DFT results

With Meep, on r2SCAN+rVV10 with the gap of HSE06, we obtain for half-Heusler HfIrSb (F-43m) a wire-grid extinction ratio (ER) at λ = 248 nm of 44.8 dB and a 248 nm transmittance as a wire-grid polarizer of 36 %.
With an index that was given by hand, we obtain for delafossite CuCoO2 (gap: HSE06, wavelength: 248, period: 100, width: 30, height: 150) (remark: a lower bound, with an index that was given by hand) a wire-grid extinction ratio (ER) at λ = 248 nm of 66.1 dB.
With Meep, on r2SCAN with the gap of HSE06, we obtain for BaMnS2 (Pnma) a wire-grid extinction ratio (ER) at λ = 248 nm of 20.3 dB and a 248 nm transmittance as a wire-grid polarizer of 51 %.